Computed values

When FeIn2S4 [I-4] is calculated with HSE06, the average volume per atom is 24.9 A^3/atom.
When Na₃YP₂O₈ [C2/m] is calculated with r2SCAN shifted to the HSE06 gap, the photon energy at which the direct absorption coefficient reaches 1 μm⁻¹ is 7.27 eV, the computed optical absorption onset relative to Eg is 0.57 eV, the photon energy at which the direct absorption coefficient reaches 10 μm⁻¹ is 7.90 eV, the direct-transition absorption coefficient α(589 nm) is 0.00 per μm and the photovoltaic efficiency limit of a 0.5 μm film from direct optical transitions is 0.0 %.
When SnSe₂ [R3̄m] (+3% uniaxial strain along [11-20]) is calculated with r2SCAN+D3(BJ), the ΔE vs. the undeformed cell is 6.737 meV per atom and the tension-positive uniaxial stress is 2.631 GPa.
When CdBeSi₂As₄ [I4̄] (at 300 K) is calculated with r2SCAN, the κL is 17 W/mK, the monoisotopic lattice thermal conductivity is 17 W/mK, the phonon thermal conductivity for a grain size of 100 nm is 6.1 W/mK, the lattice thermal diffusivity (D_lat) is 9.8 mm²/s, the isochoric volumetric heat capacity is 1.69 MJ/(m³ K) and the heat-capacity-weighted anharmonic phonon linewidth as a percentage of frequency is 0.51.
When BeZnS₂ [Pna2₁] is calculated with r2SCAN+rVV10, the ΔHf is -1.09 eV per atom.
We ran r2SCAN on Zn₄SeS₃ (110) [I4̄2m] and found that its γ_surf is 0.51 J/m^2.
When Ac(111) [Fm3̄m] on an AlN(101̄0) [P6₃mc] substrate is calculated with r2SCAN+rVV10, the shortest film–substrate distance is 2.49 Å and the interface dipole (ID) is -0.631 eV.
When SnRb₂As₂ (110) [Ibam] (terminated by Rb over As) is calculated with r2SCAN+rVV10, the γ_surf is 0.30 J/m^2.